At the r2SCAN+rVV10 level, molybdenum monoboride (001) (I4₁/amd) with an YGe₃ (010) (Cmcm) overlayer shows a minimum interfacial distance of 2.16 Å.

At the r2SCAN+rVV10 level, lithium selenide (111) (Fm3̄m) with a titanium aluminum carbide 312 (0001) (P6₃/mmc) overlayer shows a minimum interfacial distance of 2.64 Å and an interface dipole barrier of 3.00 eV.